First-principles data

1. FeNi2(112) slab in No. 123: r²SCAN surface energy 2.48 J/m2
2. wurtzite-derived MgGeN2(120) slab: r²SCAN surface energy 1.95 J/m2